We ran r²SCAN+rVV10 on amorphous Si–Te (26 at.% Si and 74 at.% Te) (remark: a learned potential made the glass) and found that its vibrational entropy at 300 K is 5.26 k_B per atom and its ZPE is 27.6 meV per atom.
We ran r²SCAN+rVV10 on amorphous Si41Ca25B19Al15 oxynitride with 10% N (remark: a learned potential made the glass) and found that its vibrational entropy at 300 K is 1.83 k_B per atom and its ZPE is 98.4 meV per atom.
We ran r²SCAN+rVV10 on amorphous SiCN (atomic ratio Si:C:N = 52:23:25, mass density 2.590 g cm⁻³) (remark: a learned potential made the glass) and found that its vibrational entropy at 300 K is 1.43 k_B per atom and its ZPE is 95.5 meV per atom.
We ran r²SCAN+rVV10 on amorphous Si-Hf-Al-O-N (cation ratio Si:Hf:Al = 50:27:23, N/(N+O) = 0.5) (remark: a learned potential made the glass) and found that its vibrational entropy at 300 K is 1.73 k_B per atom and its ZPE is 93.9 meV per atom.
When amorphous Zr–W–Cu–Si (65 at.% Zr, 14 at.% W, 12 at.% Cu and 9 at.% Si) is calculated with r2SCAN (remark: a learned potential made the glass), the vibrational entropy at 300 K is 4.44 k_B per atom and the ZPE is 28.0 meV per atom.
We ran r²SCAN+rVV10 on amorphous Ga–Te (23 at.% Ga and 77 at.% Te) (remark: a learned potential made the glass) and found that its vibrational entropy at 300 K is 5.69 k_B per atom and its ZPE is 19.8 meV per atom.
When amorphous Co–Fe–B (56 at.% Co, 23 at.% Fe and 21 at.% B) is calculated with r2SCAN (remark: a learned potential made the glass), the vibrational entropy at 300 K is 3.02 k_B per atom and the ZPE is 49.0 meV per atom.
We ran r²SCAN+rVV10 on amorphous ZnInAlOx (Zn:In:Al = 53:34:13) (remark: a learned potential made the glass) and found that its vibrational entropy at 300 K is 2.63 k_B per atom and its ZPE is 63.0 meV per atom.
When amorphous Ti52Ga48 oxide is calculated with r²SCAN+rVV10 (remark: a learned potential made the glass), the vibrational entropy at 300 K is 2.14 k_B per atom and the ZPE is 73.7 meV per atom.
We ran r²SCAN+rVV10 on amorphous AlMgHfOx (Al:Mg:Hf = 70:24:6) (remark: a learned potential made the glass) and found that its vibrational entropy at 300 K is 1.72 k_B per atom and its ZPE is 85.8 meV per atom.
When amorphous Sb15Si15Se70 is calculated with r²SCAN+rVV10 (remark: a learned potential made the glass), the vibrational entropy at 300 K is 4.85 k_B per atom and the ZPE is 30.4 meV per atom.
We ran r²SCAN+rVV10 on amorphous Bi64Ba36 oxide (remark: a learned potential made the glass) and found that its vibrational entropy at 300 K is 3.84 k_B per atom and its ZPE is 44.5 meV per atom.
When amorphous Ti69Nb20Si6La5 oxide is calculated with r²SCAN+rVV10 (remark: a learned potential made the glass), the vibrational entropy at 300 K is 2.14 k_B per atom and the ZPE is 75.0 meV per atom.
When amorphous SnGaOx (Sn:Ga = 80:20) is calculated with r²SCAN+rVV10 (remark: a learned potential made the glass), the vibrational entropy at 300 K is 2.32 k_B per atom and the ZPE is 69.5 meV per atom.
When amorphous Ge–Sb–Se–S (7 at.% Ge, 33 at.% Sb, 10 at.% Se and 50 at.% S) is calculated with r²SCAN+rVV10 (remark: a learned potential made the glass), the vibrational entropy at 300 K is 4.51 k_B per atom and the ZPE is 32.0 meV per atom.
When amorphous Zn54Ga23In23 oxide is calculated with r²SCAN+rVV10 (remark: a learned potential made the glass), the vibrational entropy at 300 K is 2.72 k_B per atom and the ZPE is 61.1 meV per atom.